Computed values

| Compound | Symmetry | Method | Electron density-of-states effective mass [m₀] | DOS effective mass m_d* for holes [m₀] | Minimum energy separation to the next conduction band for states near the CBM [eV] | Smallest principal value of the conduction-band effective mass tensor [m₀] | Heaviest principal electron mass [m₀] | Energy separation between the CBM and the opposite-spin conduction band edge [eV] |
|---|---|---|---|---|---|---|---|---|
| Cu3Ta7O19 | P6_3/m | r2SCAN | 1.81 | 4.67 | 0.23 | 0.47 | 1.08 | 0.00 |